| crystal | symmetry | theory | L* | CIELAB red-green coordinate a* | b* value | chroma C* |
|---|---|---|---|---|---|---|
| Ca₅Pt₂Ge | I4/mcm, no. 140 | DFT-r2SCAN | 75 | 4 | 1 | 5 |
| La₃Ni₃Sn | P6₃/m, no. 176 | DFT-r2SCAN | 81 | 0.00 | 5 | 5 |